Q: What does r2SCAN give for alpha-Mg2V2O7?
A: The lattice thermal conductivity in r2SCAN at 300 K in the best direction is 7.38 W/(m K).